With r²SCAN+rVV10, we obtain for Sn3SiO5 in C2 a volume of the unit cell of 1688 Å³ and a number of atoms in the cell of 108.